Q: What does r2SCAN+U give for CaFe2Ti2(PO4)6 (R3, #146)?
A: The field gradient Vzz (Ca) is -5.25 ×10²¹ V/m², the field gradient's asymmetry (Ca) is 0.00, the quadrupole coupling size (Ca) is 5.18 MHz and the highest NQR line (Ca) is 1.11 MHz.

Task: estimate the r2SCAN+U result for potassium manganese trifluoride (I4/mcm, #140).
Answer: field gradient Vzz (K) -0.89 ×10²¹ V/m², field gradient's asymmetry (K) 0.00, quadrupole coupling size (K) 1.29 MHz, highest NQR line (K) 0.646 MHz, field gradient Vzz (Mn) 0.24 ×10²¹ V/m² and field gradient's asymmetry (Mn) 0.00

Task: estimate the r²SCAN result for Na3Cr2USe6 (C2/m, #12).
Answer: field gradient Vzz (Cr) -0.36 ×10²¹ V/m², field gradient's asymmetry (Cr) 0.11, quadrupole coupling size (Cr) 1.30 MHz and highest NQR line (Cr) 0.652 MHz

Q: What does r2SCAN+U give for SrCu2(TeO3)2Cl2 (P21, #4)?
A: The field gradient Vzz (Sr) is -6.95 ×10²¹ V/m², the field gradient's asymmetry (Sr) is 0.41, the quadrupole coupling size (Sr) is 51.3 MHz and the highest NQR line (Sr) is 8.43 MHz.